{"formula": "PrY₃V₄O₁₆ (praseodymium yttrium vanadium oxide)", "sg": "C222, #21", "xc": "r²SCAN", "volume [Å³ per atom]": 13.7}
{"formula": "Pnma CuSbS2(001) on Fm-3m GeTe(111)", "xc": "r2SCAN+rVV10 with HSE06 band edges", "valence offset (film less substrate) [eV]": -0.88, "conduction offset (film less substrate) [eV]": 0.48}
{"formula": "NaBrF₄", "sg": "I4̄, #82", "xc": "GGA-PBEsol", "remark": "doubtful", "lowest optical phonon at the zone centre (negative if imaginary) [cm⁻¹]": 57.40}
{"formula": "Sc₆Os₇Al₁₆ intermetallic", "sg": "Fm3̄m, #225", "case": "(100) facet", "xc": "r²SCAN", "surface energy [J/m²]": 1.95}
{"formula": "Cr₃As (chromium arsenide)", "sg": "Pm3̄n, #223", "xc": "r²SCAN", "log moment slope with log volume": 3.04, "hydrostatic bulk modulus [GPa]": 47.0}
{"formula": "Zr₃AuC (zirconium gold carbide)", "sg": "Cmcm, #63", "xc": "r²SCAN", "volume [Å³ per atom]": 18.1}
{"formula": "CuTiSe₂ (copper titanium selenide)", "sg": "P2₁/m, #11", "xc": "r²SCAN", "density [g/cm³]": 5.84, "energy above competing phases [meV/atom]": 118, "cohesive energy [eV/atom]": 4.26, "states at Fermi level [per eV per atom]": 0.21}
{"formula": "Ag₂BiO₃ (silver bismuth oxide)", "sg": "Pnn2, #34", "case": "O vacancy, equilibrated with the material's decomposition phases, lattice site 4c (0.11, 0.71, 0.51)", "xc": "r2SCAN with HSE06 band edges", "remark": "further charges may be stable", "formation energy with Fermi level at valence band top (charge 0) [eV]": 0.61, "formation energy with Fermi level at valence band top (charge -2) [eV]": 2.75}